DFT results

At the r2SCAN+U shifted to the HSE06 gap level, monoclinic RuMnBa2O6 in C2/m shows a computed absorption threshold measured from the band-gap energy of 0.03 eV, an absorption threshold for vertical transitions at α = 10 μm⁻¹ of 2.03 eV, a coefficient of direct absorption for 589 nm light of 13 per μm and a theoretical maximum power conversion efficiency of a 0.5 μm thick solar cell from direct absorption of 31.3 %.
At the r2SCAN+rVV10 shifted to the HSE06 gap level, monoclinic Zr2MnNa2Se6 in C2/m shows a computed absorption threshold measured from the band-gap energy of 0.19 eV, an absorption threshold for vertical transitions at α = 10 μm⁻¹ of 2.12 eV, a coefficient of direct absorption for 589 nm light of 8.7 per μm and a theoretical maximum power conversion efficiency of a 0.5 μm thick solar cell from direct absorption of 24.1 %.